Computed values

Formula & Space group & System & Method & Remark & Result \\
\hline
GeSeS & P2$_{1}$/c & 600 K & r²SCAN+rVV10 & - & lattice thermal conductivity κ$_{L}$ in the a direction 0.57 W m⁻¹ K⁻¹; b-direction phonon thermal conductivity k$_{ph}$ 1.1 W m⁻¹ K⁻¹; lattice thermal conductivity along the c axis 2.0 W m⁻¹ K⁻¹ \\
Sr4TeS3 & R-3m & at 600 K & r²SCAN+rVV10 & - & lattice thermal conductivity κ$_{L}$ in the a direction 2.4 W m⁻¹ K⁻¹; b-direction phonon thermal conductivity k$_{ph}$ 2.4 W m⁻¹ K⁻¹; lattice thermal conductivity along the c axis 2.3 W m⁻¹ K⁻¹ \\
BaCa2(CO3)2F2 & Cmcm & at 300 K & r2SCAN & - & lattice thermal conductivity κ$_{L}$ in the a direction 2.0 W m⁻¹ K⁻¹; b-direction phonon thermal conductivity k$_{ph}$ 1.8 W m⁻¹ K⁻¹; lattice thermal conductivity along the c axis 2.2 W m⁻¹ K⁻¹ \\
X2-Lu2SiO5 & C2/c & at 600 K & r2SCAN & - & lattice thermal conductivity κ$_{L}$ in the a direction 2.1 W m⁻¹ K⁻¹; b-direction phonon thermal conductivity k$_{ph}$ 2.0 W m⁻¹ K⁻¹; lattice thermal conductivity along the c axis 1.9 W m⁻¹ K⁻¹ \\
Ca3In2As4 & Pnnm & at 300 K & r²SCAN+rVV10 & - & lattice thermal conductivity κ$_{L}$ in the a direction 1.4 W m⁻¹ K⁻¹; b-direction phonon thermal conductivity k$_{ph}$ 1.5 W m⁻¹ K⁻¹; lattice thermal conductivity along the c axis 3.0 W m⁻¹ K⁻¹ \\
SrCa3F8 & Pm-3m & at 300 K & r2SCAN & - & lattice thermal conductivity κ$_{L}$ 5.6 W m⁻¹ K⁻¹; lattice thermal conductivity κ$_{pure}$ of isotopically pure material 5.6 W m⁻¹ K⁻¹; phonon thermal conductivity κ$_{ph}$ in grains of size 100 nm 4.4 W m⁻¹ K⁻¹; phonon thermal diffusivity 2.2 mm²/s; volumetric heat capacity at constant volume 2.59 MJ/(m³ K); heat-capacity-weighted relative anharmonic linewidth (% of phonon frequency) 3.1 \\
rhodochrosite (manganese(II) carbonate) & - & 600 K & r²SCAN+U & - & lattice thermal conductivity κ$_{L}$ 3.4 W m⁻¹ K⁻¹; lattice thermal conductivity κ$_{pure}$ of isotopically pure material 3.4 W m⁻¹ K⁻¹; phonon thermal conductivity κ$_{ph}$ in grains of size 100 nm 3.0 W m⁻¹ K⁻¹; phonon thermal diffusivity 1.0 mm²/s; volumetric heat capacity at constant volume 3.32 MJ/(m³ K); heat-capacity-weighted relative anharmonic linewidth (% of phonon frequency) 3.8 \\
cobalt(II) hexafluorosilicate & R$\bar{3}$ & 600 K & r²SCAN+U & - & lattice thermal conductivity κ$_{L}$ 3.0 W m⁻¹ K⁻¹; lattice thermal conductivity κ$_{pure}$ of isotopically pure material 3.0 W m⁻¹ K⁻¹; phonon thermal conductivity κ$_{ph}$ in grains of size 100 nm 2.6 W m⁻¹ K⁻¹; phonon thermal diffusivity 0.86 mm²/s; volumetric heat capacity at constant volume 3.42 MJ/(m³ K); heat-capacity-weighted relative anharmonic linewidth (% of phonon frequency) 4.8 \\
YAsO$_{3}$ & R3m & 300 K & r2SCAN & - & lattice thermal conductivity κ$_{L}$ in the a direction 8.7 W m⁻¹ K⁻¹; b-direction phonon thermal conductivity k$_{ph}$ 8.7 W m⁻¹ K⁻¹; lattice thermal conductivity along the c axis 6.2 W m⁻¹ K⁻¹ \\
MgMnP$_{4}$O$_{12}$ & C2/c & 300 K & r²SCAN+U & - & lattice thermal conductivity κ$_{L}$ 1.7 W m⁻¹ K⁻¹; lattice thermal conductivity κ$_{pure}$ of isotopically pure material 1.7 W m⁻¹ K⁻¹; phonon thermal conductivity κ$_{ph}$ in grains of size 100 nm 1.5 W m⁻¹ K⁻¹; phonon thermal diffusivity 0.81 mm²/s; volumetric heat capacity at constant volume 2.14 MJ/(m³ K) \\
Ca$_{3}$C$_{3}$Se & P1 & 300 K & r2SCAN & - & lattice thermal conductivity κ$_{L}$ 2.9 W m⁻¹ K⁻¹; lattice thermal conductivity κ$_{pure}$ of isotopically pure material 2.9 W m⁻¹ K⁻¹; phonon thermal conductivity κ$_{ph}$ in grains of size 100 nm 2.3 W m⁻¹ K⁻¹; phonon thermal diffusivity 1.6 mm²/s; volumetric heat capacity at constant volume 1.81 MJ/(m³ K); heat-capacity-weighted relative anharmonic linewidth (% of phonon frequency) 3.0 \\
copper phosphate & P$\bar{1}$ & 300 K & r2SCAN & - & lattice thermal conductivity κ$_{L}$ in the a direction 6.6 W m⁻¹ K⁻¹; b-direction phonon thermal conductivity k$_{ph}$ 3.5 W m⁻¹ K⁻¹; lattice thermal conductivity along the c axis 6.4 W m⁻¹ K⁻¹ \\
SrCdOS & P6$_{3}$mc & 300 K & r2SCAN & - & lattice thermal conductivity κ$_{L}$ 4.7 W m⁻¹ K⁻¹; lattice thermal conductivity κ$_{pure}$ of isotopically pure material 4.8 W m⁻¹ K⁻¹; phonon thermal conductivity κ$_{ph}$ in grains of size 100 nm 3.2 W m⁻¹ K⁻¹; phonon thermal diffusivity 2.7 mm²/s; volumetric heat capacity at constant volume 1.73 MJ/(m³ K); heat-capacity-weighted relative anharmonic linewidth (% of phonon frequency) 2.5 \\
gamma-BiBO & P2$_{1}$/c & 600 K & r2SCAN & - & lattice thermal conductivity κ$_{L}$ in the a direction 2.9 W m⁻¹ K⁻¹; b-direction phonon thermal conductivity k$_{ph}$ 3.1 W m⁻¹ K⁻¹; lattice thermal conductivity along the c axis 2.5 W m⁻¹ K⁻¹ \\
Ca5CoO6 & C2/m & at 300 K & r²SCAN+U & - & lattice thermal conductivity κ$_{L}$ in the a direction 3.8 W m⁻¹ K⁻¹; b-direction phonon thermal conductivity k$_{ph}$ 4.1 W m⁻¹ K⁻¹; lattice thermal conductivity along the c axis 3.8 W m⁻¹ K⁻¹ \\
bismuth telluride iodide & P3m1 & 600 K & r²SCAN+rVV10 & - & lattice thermal conductivity κ$_{L}$ 1.1 W m⁻¹ K⁻¹; lattice thermal conductivity κ$_{pure}$ of isotopically pure material 1.1 W m⁻¹ K⁻¹; phonon thermal conductivity κ$_{ph}$ in grains of size 100 nm 0.87 W m⁻¹ K⁻¹; phonon thermal diffusivity 1.0 mm²/s; volumetric heat capacity at constant volume 1.07 MJ/(m³ K); heat-capacity-weighted relative anharmonic linewidth (% of phonon frequency) 3.9 \\
hexagonal monocalcium aluminate & - & 600 K & r2SCAN & - & lattice thermal conductivity κ$_{L}$ 1.9 W m⁻¹ K⁻¹; lattice thermal conductivity κ$_{pure}$ of isotopically pure material 1.9 W m⁻¹ K⁻¹; phonon thermal conductivity κ$_{ph}$ in grains of size 100 nm 1.8 W m⁻¹ K⁻¹; phonon thermal diffusivity 0.65 mm²/s; volumetric heat capacity at constant volume 2.89 MJ/(m³ K); heat-capacity-weighted relative anharmonic linewidth (% of phonon frequency) 4.8 \\
terbium oxychloride & P4/nmm & 300 K & r2SCAN & - & lattice thermal conductivity κ$_{L}$ 5.6 W m⁻¹ K⁻¹; lattice thermal conductivity κ$_{pure}$ of isotopically pure material 5.7 W m⁻¹ K⁻¹; phonon thermal conductivity κ$_{ph}$ in grains of size 100 nm 4.6 W m⁻¹ K⁻¹; phonon thermal diffusivity 2.7 mm²/s; volumetric heat capacity at constant volume 2.10 MJ/(m³ K); heat-capacity-weighted relative anharmonic linewidth (% of phonon frequency) 2.2 \\
Li2Ba2US5 & C2/m, #12 & at T = 300 K & r2SCAN & - & lattice thermal conductivity κ$_{L}$ in the a direction 2.3 W m⁻¹ K⁻¹; b-direction phonon thermal conductivity k$_{ph}$ 4.1 W m⁻¹ K⁻¹; lattice thermal conductivity along the c axis 1.6 W m⁻¹ K⁻¹ \\
neodymium oxytungstate & P2$_{1}$2$_{1}$2$_{1}$ & 600 K & r2SCAN & - & lattice thermal conductivity κ$_{L}$ 1.8 W m⁻¹ K⁻¹; lattice thermal conductivity κ$_{pure}$ of isotopically pure material 1.8 W m⁻¹ K⁻¹; phonon thermal conductivity κ$_{ph}$ in grains of size 100 nm 1.5 W m⁻¹ K⁻¹; phonon thermal diffusivity 0.66 mm²/s; volumetric heat capacity at constant volume 2.71 MJ/(m³ K); heat-capacity-weighted relative anharmonic linewidth (% of phonon frequency) 5.2 \\
alpha-manganese(II) selenide & - & 300 K & r2SCAN & - & lattice thermal conductivity κ$_{L}$ 4.7 W m⁻¹ K⁻¹; lattice thermal conductivity κ$_{pure}$ of isotopically pure material 4.8 W m⁻¹ K⁻¹; phonon thermal conductivity κ$_{ph}$ in grains of size 100 nm 3.3 W m⁻¹ K⁻¹; phonon thermal diffusivity 2.4 mm²/s; volumetric heat capacity at constant volume 2.01 MJ/(m³ K); heat-capacity-weighted relative anharmonic linewidth (% of phonon frequency) 3.7 \\
NaPr2(SO4)2F3 & C2/c & at 300 K & r2SCAN & - & lattice thermal conductivity κ$_{L}$ 1.7 W m⁻¹ K⁻¹; lattice thermal conductivity κ$_{pure}$ of isotopically pure material 1.7 W m⁻¹ K⁻¹; phonon thermal conductivity κ$_{ph}$ in grains of size 100 nm 1.5 W m⁻¹ K⁻¹; phonon thermal diffusivity 0.72 mm²/s; volumetric heat capacity at constant volume 2.36 MJ/(m³ K); heat-capacity-weighted relative anharmonic linewidth (% of phonon frequency) 3.8 \\
Mg$_{3}$In$_{2}$Se$_{6}$ & R3 & 300 K & r²SCAN+rVV10 & - & lattice thermal conductivity κ$_{L}$ in the a direction 3.2 W m⁻¹ K⁻¹; b-direction phonon thermal conductivity k$_{ph}$ 3.2 W m⁻¹ K⁻¹; lattice thermal conductivity along the c axis 3.9 W m⁻¹ K⁻¹ \\
DyTiO$_{3}$Cl & C2/m & 300 K & r2SCAN & - & lattice thermal conductivity κ$_{L}$ 3.8 W m⁻¹ K⁻¹; lattice thermal conductivity κ$_{pure}$ of isotopically pure material 3.8 W m⁻¹ K⁻¹; phonon thermal conductivity κ$_{ph}$ in grains of size 100 nm 2.9 W m⁻¹ K⁻¹; phonon thermal diffusivity 1.7 mm²/s; volumetric heat capacity at constant volume 2.22 MJ/(m³ K); heat-capacity-weighted relative anharmonic linewidth (% of phonon frequency) 2.7 \\
double perovskite Sr$_{2}$LaBiO$_{6}$ & - & 300 K & r2SCAN & - & lattice thermal conductivity κ$_{L}$ 2.0 W m⁻¹ K⁻¹; lattice thermal conductivity κ$_{pure}$ of isotopically pure material 2.0 W m⁻¹ K⁻¹; phonon thermal conductivity κ$_{ph}$ in grains of size 100 nm 1.6 W m⁻¹ K⁻¹; phonon thermal diffusivity 0.90 mm²/s; volumetric heat capacity at constant volume 2.22 MJ/(m³ K); heat-capacity-weighted relative anharmonic linewidth (% of phonon frequency) 4.3 \\
Co$_{2}$MnSe$_{4}$ & C2/m & 300 K & r2SCAN & metallic, and in good metals electrons carry most of the heat; the lattice part leaves out scattering by electrons, so may be too high & lattice thermal conductivity κ$_{L}$ 4.1 W m⁻¹ K⁻¹; lattice thermal conductivity κ$_{pure}$ of isotopically pure material 4.2 W m⁻¹ K⁻¹; phonon thermal conductivity κ$_{ph}$ in grains of size 100 nm 3.2 W m⁻¹ K⁻¹; phonon thermal diffusivity 1.9 mm²/s; volumetric heat capacity at constant volume 2.15 MJ/(m³ K); heat-capacity-weighted relative anharmonic linewidth (% of phonon frequency) 1.4 \\
CeVO4Cl & C2/m & at 600 K & r2SCAN & - & lattice thermal conductivity κ$_{L}$ in the a direction 1.7 W m⁻¹ K⁻¹; b-direction phonon thermal conductivity k$_{ph}$ 1.3 W m⁻¹ K⁻¹; lattice thermal conductivity along the c axis 1.9 W m⁻¹ K⁻¹ \\
Zr2Pt2AlBi & I-42d, #122 & at T = 600 K & r2SCAN & - & lattice thermal conductivity κ$_{L}$ in the a direction 5.0 W m⁻¹ K⁻¹; b-direction phonon thermal conductivity k$_{ph}$ 5.0 W m⁻¹ K⁻¹; lattice thermal conductivity along the c axis 4.5 W m⁻¹ K⁻¹ \\
BaB$_{4}$Se$_{7}$ & Pmn2$_{1}$ & 600 K & r2SCAN & - & lattice thermal conductivity κ$_{L}$ 1.8 W m⁻¹ K⁻¹; lattice thermal conductivity κ$_{pure}$ of isotopically pure material 1.9 W m⁻¹ K⁻¹; phonon thermal conductivity κ$_{ph}$ in grains of size 100 nm 1.5 W m⁻¹ K⁻¹; phonon thermal diffusivity 0.93 mm²/s; volumetric heat capacity at constant volume 1.97 MJ/(m³ K); heat-capacity-weighted relative anharmonic linewidth (% of phonon frequency) 2.0 \\
LaCuSe$_{2}$ & P2/m & 300 K & r²SCAN+rVV10 & - & lattice thermal conductivity κ$_{L}$ 2.0 W m⁻¹ K⁻¹; lattice thermal conductivity κ$_{pure}$ of isotopically pure material 2.0 W m⁻¹ K⁻¹; phonon thermal conductivity κ$_{ph}$ in grains of size 100 nm 1.3 W m⁻¹ K⁻¹; phonon thermal diffusivity 1.2 mm²/s; volumetric heat capacity at constant volume 1.58 MJ/(m³ K); heat-capacity-weighted relative anharmonic linewidth (% of phonon frequency) 3.8 \\
PtSi$_{3}$As$_{2}$ & P1 & 600 K & r2SCAN & - & lattice thermal conductivity κ$_{L}$ 11 W m⁻¹ K⁻¹; lattice thermal conductivity κ$_{pure}$ of isotopically pure material 11 W m⁻¹ K⁻¹; phonon thermal conductivity κ$_{ph}$ in grains of size 100 nm 5.4 W m⁻¹ K⁻¹; phonon thermal diffusivity 5.2 mm²/s; volumetric heat capacity at constant volume 2.14 MJ/(m³ K); heat-capacity-weighted relative anharmonic linewidth (% of phonon frequency) 0.75 \\
Sc$_{3}$In$_{3}$ZrSe$_{8}$ & R$\bar{3}$m & 300 K & r²SCAN+rVV10 & - & lattice thermal conductivity κ$_{L}$ 0.92 W m⁻¹ K⁻¹; lattice thermal conductivity κ$_{pure}$ of isotopically pure material 0.93 W m⁻¹ K⁻¹; phonon thermal conductivity κ$_{ph}$ in grains of size 100 nm 0.83 W m⁻¹ K⁻¹; phonon thermal diffusivity 0.61 mm²/s; volumetric heat capacity at constant volume 1.52 MJ/(m³ K); heat-capacity-weighted relative anharmonic linewidth (% of phonon frequency) 5.3 \\